Formula	Space group	System	Functional	Result	measured
WNi6Pt2	P-1	-	r2SCAN	E above hull 58 meV per atom; cohesive energy E<sub>c</sub> 5.32 eV per atom; D(E<sub>F</sub>) 1.05 per eV per atom; unrenormalised electronic heat capacity coefficient 22.41 mJ/(mol K²); mass per unit volume 14.05 g cm⁻³; spin-orbit-corrected formation energy per atom -0.067 eV per atom	-
BaTb<sub>2</sub>PdO<sub>5</sub>	Pnma	element: Ba	r2SCAN, harmonic, at constant volume	r2SCAN harmonic phonon heat capacity at 298 K 187.2 J/(mol K)	-
PtMnTaTi	F-43m	-	PBEsol+DMFT	linear specific heat coefficient γ 15.432 mJ/(mol K²)	-
RuO2	Pa-3	-	r2SCAN	C<sub>v</sub>(50 K) 2.7 J/(mol K); C<sub>v</sub>(100 K) 13.5 J/(mol K); C<sub>v</sub>(200 K) 37.5 J/(mol K); C<sub>v</sub>(298 K) 52.5 J/(mol K); C<sub>v</sub>(600 K) 68.1 J/(mol K); C<sub>v</sub>(1000 K) 72.3 J/(mol K)	RuO2 (P42/mnm): heat capacity = 56.5 J/(mol K) (298 K)